| compound | symmetry | system | theory | result |
|---|---|---|---|---|
| cubic Cu6MgCa12 | Im-3, #204 | - | r2SCAN | energy above hull 38 meV/atom; cohesive energy 2.69 eV/atom; states at Fermi level 0.68 per eV per atom; unenhanced Sommerfeld coefficient 30.6 mJ/(mol K²); density 2.61 g/cm³ |
| tetragonal Sn2BeMgAs4 | I-4, #82 | - | PBEsol | lowest optical phonon at the zone centre (negative if imaginary) 64.00 cm⁻¹; mean linear thermal expansion coefficient at 300 K 4.590 10⁻⁶/K; mean Grüneisen parameter at 300 K 0.528; heat capacity at constant pressure at 300 K 181.36 J/(mol K); entropy at 298.15 K 261.36 J/(mol K) |
| tetragonal RuCaC | P4/nmm, #129 | under 1.5 GPa pressure | PBEsol+DMFT | electronic heat capacity coefficient γ 3.666 mJ/(mol K²) |
| tetragonal Ru2YGe2B | P4/mmm, #123 | - | r2SCAN | energy above hull 91 meV/atom; cohesive energy 5.67 eV/atom; states at Fermi level 0.41 per eV per atom; unenhanced Sommerfeld coefficient 5.82 mJ/(mol K²); density 7.97 g/cm³ |
| CuGeF6 | P-1 | - | r2SCAN | isochoric heat capacity (50 K) 28.0 J/(mol K); isochoric heat capacity (100 K) 72.8 J/(mol K); isochoric heat capacity (200 K) 132.0 J/(mol K); isochoric heat capacity (298 K) 160.8 J/(mol K); isochoric heat capacity (600 K) 188.0 J/(mol K); isochoric heat capacity (1000 K) 195.2 J/(mol K) |
| orthorhombic Pd5V | Cmmm, #65 | - | PBEsol+DMFT | electronic heat capacity coefficient γ 32.058 mJ/(mol K²) |
| ZnCoSi2O6 | C2/c | - | r2SCAN+U | vibrational entropy (50 K) 9 J/(mol K); vibrational entropy (100 K) 37 J/(mol K); vibrational entropy (200 K) 103 J/(mol K); vibrational entropy (298 K) 162 J/(mol K); vibrational entropy (600 K) 299 J/(mol K); vibrational entropy (1000 K) 416 J/(mol K) |
| ScHf3Rh12 | P4/mmm | - | r2SCAN | energy above hull 2 meV/atom; cohesive energy 6.27 eV/atom; states at Fermi level 0.86 per eV per atom; unenhanced Sommerfeld coefficient 32.5 mJ/(mol K²); density 12.59 g/cm³; formation energy with spin-orbit coupling -0.742 eV/atom |